Cu<sub>2</sub>In<sub>2</sub>O<sub>5</sub> (No. 13); r2SCAN; N<sub>v</sub> at room temperature 3.7e+20 cm^-3; spacing between the uppermost valence band and the next one of like spin 0.05 eV; energy distance to the opposite-spin VBM 0.01 eV
Cl<sub>6</sub>Pu (No. 148); r²SCAN+rVV10; N<sub>v</sub> at room temperature 4.9e+20 cm^-3; spacing between the uppermost valence band and the next one of like spin 0.27 eV; energy distance to the opposite-spin VBM 0.49 eV
Ag5Bi2F12 (C2/m); r2SCAN; N<sub>v</sub> at room temperature 4.3e+20 cm^-3; spacing between the uppermost valence band and the next one of like spin 0.13 eV; energy distance to the opposite-spin VBM 0.12 eV
O<sub>8</sub>PuTlV<sub>2</sub> (No. 12); r2SCAN; N<sub>v</sub> at room temperature 2e+20 cm^-3; spacing between the uppermost valence band and the next one of like spin 0.07 eV; energy distance to the opposite-spin VBM 0.59 eV
Cl<sub>6</sub>KMoSr (No. 163); r²SCAN+U+rVV10; N<sub>v</sub> at room temperature 6.5e+20 cm^-3; spacing between the uppermost valence band and the next one of like spin 0.00 eV; energy distance to the opposite-spin VBM 0.95 eV
Mg<sub>30</sub>NiO<sub>32</sub>Zn (No. 123); r²SCAN+U; N<sub>v</sub> at room temperature 9e+19 cm^-3; spacing between the uppermost valence band and the next one of like spin 0.30 eV; energy distance to the opposite-spin VBM 0.66 eV
CaNiS<sub>3</sub>U (No. 63); r2SCAN; N<sub>v</sub> at room temperature 6.3e+19 cm^-3; spacing between the uppermost valence band and the next one of like spin 0.16 eV; energy distance to the opposite-spin VBM 0.43 eV
CaO<sub>6</sub>W<sub>2</sub> (No. 12); r²SCAN+U; N<sub>v</sub> at room temperature 4.5e+20 cm^-3; spacing between the uppermost valence band and the next one of like spin 0.03 eV; energy distance to the opposite-spin VBM 2.19 eV
Cr<sub>2</sub>S<sub>3</sub> (No. 147); r2SCAN; N<sub>v</sub> at room temperature 2.1e+20 cm^-3; spacing between the uppermost valence band and the next one of like spin 0.00 eV; energy distance to the opposite-spin VBM 0.05 eV
cerium cobalt chloride CeCoCl6 (P-1); r²SCAN+U+rVV10; N<sub>v</sub> at room temperature 6.5e+20 cm^-3; spacing between the uppermost valence band and the next one of like spin 0.10 eV
Cr<sub>2</sub>HfMnS<sub>6</sub> (No. 146); r2SCAN; N<sub>v</sub> at room temperature 2.1e+20 cm^-3; spacing between the uppermost valence band and the next one of like spin 0.00 eV; energy distance to the opposite-spin VBM 0.51 eV
Br<sub>6</sub>KMnPb (No. 163); r²SCAN+U+rVV10; N<sub>v</sub> at room temperature 8e+20 cm^-3; spacing between the uppermost valence band and the next one of like spin 0.00 eV; energy distance to the opposite-spin VBM 0.21 eV
C<sub>6</sub>H<sub>13</sub>Cl<sub>3</sub>CoN<sub>2</sub> (No. 4); r²SCAN+rVV10; N<sub>v</sub> at room temperature 9.7e+20 cm^-3; spacing between the uppermost valence band and the next one of like spin 0.00 eV; energy distance to the opposite-spin VBM 0.68 eV
Al<sub>3</sub>GdO<sub>8</sub>Pb<sub>2</sub> (No. 224); r2SCAN; N<sub>v</sub> at room temperature 2e+20 cm^-3; spacing between the uppermost valence band and the next one of like spin 0.00 eV; energy distance to the opposite-spin VBM 0.06 eV
AlF<sub>6</sub>NaPd (No. 163); r2SCAN; N<sub>v</sub> at room temperature 1.8e+21 cm^-3; spacing between the uppermost valence band and the next one of like spin 0.00 eV; energy distance to the opposite-spin VBM 0.35 eV
Ba<sub>2</sub>FeO<sub>6</sub>Os (No. 166); r²SCAN+U; N<sub>v</sub> at room temperature 3.2e+20 cm^-3; spacing between the uppermost valence band and the next one of like spin 0.00 eV; energy distance to the opposite-spin VBM 1.15 eV
LaMnO<sub>4</sub> (No. 14); r²SCAN+U; N<sub>v</sub> at room temperature 6.8e+19 cm^-3; spacing between the uppermost valence band and the next one of like spin 0.00 eV; energy distance to the opposite-spin VBM 1.20 eV
GdLuO<sub>8</sub>V<sub>2</sub> (No. 119); r2SCAN; N<sub>v</sub> at room temperature 4.6e+20 cm^-3; spacing between the uppermost valence band and the next one of like spin 0.00 eV; energy distance to the opposite-spin VBM 0.01 eV
Li<sub>5</sub>O<sub>6</sub>Pu (No. 12); r2SCAN; N<sub>v</sub> at room temperature 1.1e+20 cm^-3; spacing between the uppermost valence band and the next one of like spin 0.24 eV; energy distance to the opposite-spin VBM 0.15 eV
Ra2YbAmO6 (Fm-3m); r2SCAN; N<sub>v</sub> at room temperature 3.2e+20 cm^-3; spacing between the uppermost valence band and the next one of like spin 0.03 eV; energy distance to the opposite-spin VBM 0.03 eV
Ba2EuCl7 (P21/c); r²SCAN+rVV10; N<sub>v</sub> at room temperature 5e+20 cm^-3; spacing between the uppermost valence band and the next one of like spin 0.00 eV; energy distance to the opposite-spin VBM 0.10 eV
RbUCl4 (C2/c); r²SCAN+U; N<sub>v</sub> at room temperature 7.4e+19 cm^-3; spacing between the uppermost valence band and the next one of like spin 0.07 eV; energy distance to the opposite-spin VBM 2.26 eV
O<sub>5</sub>PbPu (No. 15); r2SCAN; N<sub>v</sub> at room temperature 1.6e+20 cm^-3; spacing between the uppermost valence band and the next one of like spin 0.00 eV; energy distance to the opposite-spin VBM 0.03 eV
Cl<sub>8</sub>CrK<sub>2</sub>Tl (No. 10); r²SCAN+U+rVV10; N<sub>v</sub> at room temperature 3.9e+20 cm^-3; spacing between the uppermost valence band and the next one of like spin 0.09 eV; energy distance to the opposite-spin VBM 0.28 eV
C<sub>14</sub>H<sub>8</sub>CuN<sub>8</sub> (No. 9); r²SCAN+rVV10; N<sub>v</sub> at room temperature 3e+20 cm^-3; spacing between the uppermost valence band and the next one of like spin 0.02 eV; energy distance to the opposite-spin VBM 0.24 eV
HgO<sub>6</sub>PuZn<sub>2</sub> (No. 1); r2SCAN; N<sub>v</sub> at room temperature 2.9e+20 cm^-3; spacing between the uppermost valence band and the next one of like spin 0.29 eV; energy distance to the opposite-spin VBM 0.39 eV
Cs<sub>2</sub>F<sub>6</sub>Mn (No. 225); r²SCAN+U; N<sub>v</sub> at room temperature 5.2e+20 cm^-3; spacing between the uppermost valence band and the next one of like spin 0.00 eV; energy distance to the opposite-spin VBM 0.42 eV
Ca<sub>2</sub>F<sub>8</sub>MoNa (No. 65); r²SCAN+U; N<sub>v</sub> at room temperature 2.4e+21 cm^-3; spacing between the uppermost valence band and the next one of like spin 0.00 eV; energy distance to the opposite-spin VBM 2.58 eV
C<sub>14</sub>H<sub>8</sub>CuF<sub>4</sub>N<sub>4</sub>O<sub>4</sub> (No. 2); r²SCAN+rVV10; N<sub>v</sub> at room temperature 6.8e+20 cm^-3; spacing between the uppermost valence band and the next one of like spin 0.27 eV; energy distance to the opposite-spin VBM 0.34 eV
K2Dy2PaS6 (C2/m); r²SCAN+rVV10; N<sub>v</sub> at room temperature 8.6e+20 cm^-3; spacing between the uppermost valence band and the next one of like spin 2.30 eV; energy distance to the opposite-spin VBM 2.31 eV
Br<sub>6</sub>LiPu (No. 12); r²SCAN+rVV10; N<sub>v</sub> at room temperature 3e+20 cm^-3; spacing between the uppermost valence band and the next one of like spin 0.01 eV
O<sub>8</sub>PdRbS<sub>2</sub> (No. 2); r2SCAN; N<sub>v</sub> at room temperature 6e+20 cm^-3; spacing between the uppermost valence band and the next one of like spin 0.24 eV; energy distance to the opposite-spin VBM 0.07 eV